calcium oxide (CaO6) (space group I41/amd) by r2SCAN -> volume 15.7 Å³/atom